Simulation summary

PBEsol gives PdPtSn$_2$ (Pmn2$_1$) a unit-cell volume of 152.8 Å³ and a number of atoms in the cell of 8. PBEsol gives chalcopyrite MgSiP$_2$ a unit-cell volume (16 atoms) of 331.4 Å³. r2SCAN predicts that Ti$_6$C$_2$N (C2/m) has a unit-cell volume of 232.9 Å³ and a number of atoms in the cell of 18. r2SCAN gives Ru$_2$Ir$_7$C (P$\bar{3}$m1) a unit-cell volume of 132.6 Å³ and a number of atoms in the cell of 10.